Calculated properties

According to r2SCAN+rVV10, Pb$_{2}$PtBr$_{8}$ (space group No. 12) has an E$_{form}$ of -0.68 eV/atom.